Computed values

The (01-11) face of Ba₃Zr₂TiO₉ [P-3m1] (terminated by Zr₂TiO₆ over Ba₃O₃, from the bulk band edges) was studied in hybrid DFT (HSE06), where its surface electron affinity χ equals 2.66 eV.

The (001) surface of BiSb7Te12 [C2/m] (ending in 8 Te over BiSb7, from the bulk band edges) was studied in hybrid DFT (HSE06), where its surface electron affinity χ equals 4.30 eV.

Within DFT (r2SCAN), the (100) face of Cs₂IrClBr₅ [I4mm] (11.0 Å thin film) is found to have a surface electron affinity χ of 6.03 eV.

Within r2SCAN+rVV10, the (103) face of Sr₃Se₂S [Immm] (terminated by Sr₃Se₂S over Sr₃Se₂S, from the bulk band edges) is found to have a surface electron affinity χ of 2.16 eV.

Within hybrid DFT (HSE06), the (0001) face of RbYS₂ [R-3m] (terminated by half a layer of Rb over S, from the bulk band edges) is found to have a surface electron affinity χ of -1.04 eV.

The (001) surface of AgZn2InS4 [I-42m] (ending in half a plane of Zn over 2 S, from the bulk band edges) was studied in DFT (r2SCAN), where its surface electron affinity χ equals 4.16 eV.

The (100) surface of α-TeO2 [P41212] (ending in Te over O, from the bulk band edges) was studied in hybrid DFT (HSE06), where its surface electron affinity χ equals 2.31 eV.

The (110) face of ordered CdGe₀.₅Si₀.₅P₂ [I-4] (terminated by P over CdGe, from the bulk band edges) was studied in hybrid DFT (HSE06), where its surface electron affinity χ equals 3.61 eV.

Within HSE12, the (100) face of ordered Hf₀.₅Ti₀.₅S₂ [P2₁] (11.6 Å thin film) is found to have a surface electron affinity χ of 5.22 eV.

Within DFT (r2SCAN), the (010) face of ordered Cd₀.₆Hg₀.₄Se₀.₄Te₀.₆ [Cm] (4.5 Å thin film) is found to have a surface electron affinity χ of 3.70 eV.

Within r2SCAN+rVV10, the (001) face of TlAlI₄ [P2₁/c] (terminated by I over I and TlAl, from the bulk band edges) is found to have a surface electron affinity χ of 2.99 eV.

The (001) face of YCuS₂ [P2₁2₁2₁] (terminated by S over YCu, from the bulk band edges) was studied in hybrid DFT (HSE06), where its surface electron affinity χ equals 4.19 eV.